DFT results

compound, space group, case, theory, remark, result
ScAgPdIn, "I-4m2, tetragonal", at the lattice parameters of ScIrPdIn, r²SCAN, -, calculated bandgap energy 0.0 eV
SnB2O3F2, "P31m, trigonal", "two-dimensional crystal, 1L", HSE06+BSE, -, binding energy Eb of the lowest-energy direct exciton 2.061 eV; first bright exciton energy EX 3.149 eV
C10H8Cl2N2OPb, "C2, monoclinic", -, r²SCAN+rVV10, -, minimum hydrogen–carbon bond distance d_min 1.08 angstrom; minimum nitrogen–oxygen bond distance d_min 1.31 angstrom; minimum nitrogen–carbon bond distance d_min 1.34 angstrom; nearest-neighbour spacing d(C–C) 1.37 angstrom; minimum lead–oxygen bond distance d_min 2.51 angstrom; minimum hydrogen–chlorine bond distance d_min 2.53 angstrom
AgCu3, "R-3m, rhombohedral", -, EAM (force field), -, cell volume per atom 13 Å^3/atom
P4/mmm NbIr(110) on P63mc ZnS(10-10) [4H polytype], -, -, r²SCAN+rVV10 with HSE06 band edges, this method failed a lab check: a barrier's change between two metals on one substrate, n-SBH 1.41 eV; p-SBH 2.03 eV
"Fm-3m Cu(110) on P63/mmc MoTe2(0001), fit 2", -, -, r²SCAN+rVV10 with HSE06 band edges, this method failed a lab check: a barrier's change between two metals on one substrate, n-SBH 0.278 eV; p-SBH 0.931 eV
Al2O3 with a TaZr overlayer, -, -, r²SCAN with HSE06 band edges, a learned potential made the glass; doubtful, p-SBH 4.67 eV
GdFeC2, "Amm2, orthorhombic", -, r²SCAN, -, elastic stiffness constant C11 206 GPa; elastic stiffness constant C12 48.8 GPa; elastic stiffness constant C13 74.8 GPa; elastic stiffness constant C22 369 GPa; elastic stiffness constant C23 127 GPa; elastic stiffness constant C33 305 GPa
Ta2Co2AlAs, Pmm2, -, r²SCAN, -, energy relative to the I-42d ordering 4.911 meV atom⁻¹
Y4Sc2C3S3, "C2/c, monoclinic", -, r²SCAN, -, band center ε_3p − E_VBM of occupied S states -3.42 eV
K2EuSi4O10, "P-1, triclinic", Eu-151 Moessbauer spectrometry, r²SCAN, -, chemical isomer shift of europium with respect to EuF3 -11.6 mm/s; Mössbauer quadrupole coupling of europium 22.50 mm/s; electric field gradient (EFG) Vzz at europium nuclei 17.9 ×10²¹ V/m²; EFG asymmetry parameter η at the Eu site 0.46
Ga2In2Se3Te3, "P2/m, monoclinic", -, vdW-DF3-opt1, doubtful: it relaxed to a cell whose proportions differ from the given one's by over 8%, enthalpy of formation -0.3 eV per atom